orthorhombic ScMg5 (Cmmm); DFT-r2SCAN; wavelength (dip in reflectance) 450 nm; reflectance (dip in reflectance) 67 %
Mg3Ag3AuZn2 (P-62m); DFT-r2SCAN; wavelength (dip in reflectance) 510 nm; reflectance (dip in reflectance) 70 %
monoclinic La4GeAsI2 (P2/m); r2SCAN+rVV10; wavelength (dip in reflectance) 700 nm; reflectance (dip in reflectance) 20 %
tetragonal CeScSb (I4/mmm); r2SCAN+rVV10; wavelength (dip in reflectance) 580 nm; reflectance (dip in reflectance) 31 %
Ba2LaIr (R3m); DFT-r2SCAN; wavelength (dip in reflectance) 430 nm; reflectance (dip in reflectance) 33 %
tetragonal SrPd3Si (P4/nmm); DFT-r2SCAN; wavelength (dip in reflectance) 440 nm; reflectance (dip in reflectance) 46 %
CaRuRhB2 (I-4m2); DFT-r2SCAN; wavelength (dip in reflectance) 450 nm; reflectance (dip in reflectance) 29 %
Ca4RhP (P4/mmm); DFT-r2SCAN; wavelength (dip in reflectance) 460 nm; reflectance (dip in reflectance) 28 %
full-Heusler Ni2MnSb; DFT-r2SCAN; wavelength (dip in reflectance) 620 nm; reflectance (dip in reflectance) 38 %
La3BiN (Pm-3m); r2SCAN+rVV10; wavelength (dip in reflectance) 520 nm; reflectance (dip in reflectance) 13 %
Ba4NTe2 (I4/mmm); r2SCAN+rVV10; wavelength (dip in reflectance) 700 nm; reflectance (dip in reflectance) 8 %
tetragonal SrRuPdAs2 (I-4m2); DFT-r2SCAN; wavelength (dip in reflectance) 420 nm; reflectance (dip in reflectance) 34 %
tetragonal CaAuAl6 (P4/mmm); DFT-r2SCAN; wavelength (dip in reflectance) 650 nm; reflectance (dip in reflectance) 52 %
hexagonal CaZr3N4 (P63/mmc); DFT-r2SCAN; wavelength (dip in reflectance) 420 nm; reflectance (dip in reflectance) 13 %
tetragonal Mg3HfPd12 (P4/mmm); DFT-r2SCAN; wavelength (dip in reflectance) 740 nm; reflectance (dip in reflectance) 50 %
orthorhombic Mg4RhSn2 (Cmmm); DFT-r2SCAN; wavelength (dip in reflectance) 450 nm; reflectance (dip in reflectance) 50 %